Computed values

DFT-PBE run on Y4Ir3 (I-43d) finished: unit cell volume (Z = 4) = 635.6 Å³
DFT-PBE run on CsCu4Au4 (P4/mmm) finished: unit cell volume (9 atoms) = 189.0 Å³